The (110) surface of Pt4Si (Cmmm) was studied in DFT-LDA, where its WF equals 5.41 eV.
Within r2SCAN meta-GGA, the (21-31) surface of Mo2C (P-31m) is found to have a WF of 4.11 eV. In the lab, Mo2C (phase not stated) shows a work function of 4.74 eV.